Task: estimate the HSE06 result for KPdF3 (I4/mcm).
Answer: volume of the unit cell (Z = 4) 310.6 Å³

Task: estimate the HISS result for strontium mononitride (C2/m).
Answer: volume of the unit cell (16 atoms) 344.2 Å³

Q: What does SevenNet-l3i5 (machine-learned potential) give for InAl2N3 (Immm)?
A: The volume of the unit cell is 121.7 Å³, the number of formula units Z is 2 and the volume per atom is 10.14 Å³.

Q: What does r2SCAN give for La2PdN2 (I4/mmm)?
A: The volume of the unit cell is 178.7 Å³ and the number of atoms in the cell is 10.